HfInLiPt [F-43m, no. 216]
functional: r²SCAN
bandgap (r2SCAN, SOC not included): 1.21 eV

Cr<sub>3</sub>Rh<sub>5</sub> [Amm2, no. 38]
functional: r²SCAN
density: 10.28 g/cm3
decomposition energy (negative if stable): 0 meV atom⁻¹
cohesive energy E<sub>c</sub>: 4.86 eV atom⁻¹
N(E<sub>F</sub>): 0.80 per eV per atom

GeSb<sub>2</sub>Sc<sub>2</sub>Te<sub>7</sub> [P-3m1, no. 164]
functional: PBEsol0
calculated minimum vertical band gap: 1.194 eV

C<sub>9</sub>H<sub>11</sub>NO<sub>3</sub>S [P-1, no. 2]
functional: r2SCAN+rVV10 shifted to the HSE06 gap
direct optical absorption onset E<sub>onset</sub> at 1 μm⁻¹: 3.39 eV
calculated excess of the optical onset over the energy gap: 0.16 eV
direct optical absorption onset E<sub>onset</sub> at 10 μm⁻¹: 6.02 eV
direct-transition absorption coefficient α(589 nm): 0.00 per μm
η<sub>max</sub> of an ideal 0.5 μm thick solar cell (direct transitions only): 1.2 %

Gd<sub>2</sub>O<sub>7</sub>Ti<sub>2</sub> pyrochlore
functional: HSE06
net spin moment: 0.0 μ_B/atom

ThInH [Cmcm]
functional: r²SCAN
ε′(633 nm): -0.17
imaginary permittivity ε″ at 633 nm: 20

phosphophyllite (Zn<sub>2</sub>Fe(PO<sub>4</sub>)<sub>2</sub>·4H<sub>2</sub>O), (10-1) surface, outermost layer H, subsurface half a plane of H and H
functional: r2SCAN+U
surface formation energy: 0.4 J m-2

InMnPd<sub>4</sub> [Cmcm, no. 63]
functional: r²SCAN
shear modulus of elasticity: 52 GPa
Young's modulus: 139 GPa

Sr3La2N4 [C2/m]
functional: r²SCAN
CIE 1976 lightness: 60
a* coordinate in CIELAB color space: -6
b* coordinate in CIELAB colour space: 5
C*<sub>ab</sub>: 8

IrSi<sub>3</sub>Y<sub>2</sub> [Fmmm, no. 69]
functional: r²SCAN
Y 4d projected DOS at the Fermi level (states/eV per Y atom): 0.37
Ir 5d projected DOS at the Fermi level (states/eV per Ir atom): 0.24
Si 3p projected DOS at the Fermi level (states/eV per Si atom): 0.14

AlHfPd<sub>5</sub> [P4/mmm, no. 123]
functional: M11-L
density of electronic states g(E) within roughly 0.2 eV on either side of the Fermi level: 0.175 states/eV per atom

C<sub>4</sub>LiNa<sub>3</sub>O<sub>8</sub> [P-1, no. 2]
functional: derived from HSE06, and from the study of self-trapping (r2SCAN+rVV10, with the carrier's self-interaction removed), with any spin-orbit correction
calculated energy gap, corrected for any spin-orbit coupling, minus the depth of the self-trapped hole (STH) state measured from the VBM: 1.55 eV